Calculated properties

Formula & Space group & Method & Remark & Result \\
\hline
monoclinic Hf2CN & C2/m, #12 & PBEsol & - & unit-cell volume 283.9 Å³; number of atoms in the cell 24 \\
monoclinic IrSrO4 & C2/c, #15 & r2SCAN & - & unit cell volume (Z = 4) 358.1 Å³ \\
orthorhombic NbBiPb2O6 & Amm2, #38 & RPBE & doubtful: it relaxed to a cell whose proportions differ from the given one's by over 8% & volume of the unit cell (20 atoms) 389.9 Å³ \\
indium monoantimonide & - & BEEF-vdW & - & volume of the conventional unit cell 299.6 Å³; number of formula units Z 4 \\
monoclinic In3B3N5As & Cm, #8 & PBEsol & - & cell volume (Z = 2) 309.6 Å³ \\
Hf5Sb4 & P63/mcm & PBEsol & - & cell volume V 379.4 Å³; number of formula units Z 2 \\
LiBiI4 & Imma & SevenNet-0 (machine-learned potential) & - & unit cell volume (Z = 4) 996.8 Å³ \\
SrNi3Ga2 & P6/mmm & r2SCAN & - & cell volume V 93.72 Å³; number of atoms in the cell 6 \\
monoclinic ordered Sn0.25Ge0.5Si0.25O2 & P2, #3 & SevenNet-l3i5 (machine-learned potential) & - & cell volume V (12 atoms) 117.1 Å³ \\
rhombohedral Al2Sc2ZnO7 & R3m, #160 & r2SCAN & - & unit cell volume (hexagonal axes) 382.7 Å³; number of atoms in the cell 36 \\
orthorhombic CuY7S5 & Cmcm, #63 & r2SCAN & - & cell volume V (52 atoms) 1169 Å³; volume per atom 22.49 Å³ \\
CoSn(BO3)2 & R-3 & r2SCAN+U & - & unit cell volume (hexagonal axes) 289.5 Å³; number of formula units Z 3 \\
AuCd5 & P-62m & r2SCAN+SOC & - & unit-cell volume 120.2 Å³; number of atoms in the cell 6 \\
cubic strontium chloride fluoride & F-43m, #216 & LDA & - & unit-cell volume (Z = 4) 254.7 Å³; volume per atom 21.22 Å³ \\
rhombohedral MgSb2Te4 & R-3m, #166 & r2SCAN & - & cell volume V (hexagonal axes) 677.2 Å³; number of atoms in the cell 21 \\
trigonal ZrHf2S4Te2 & P-3m1, #164 & vdW-DF3-opt2 & - & cell volume (9 atoms) 220.8 Å³ \\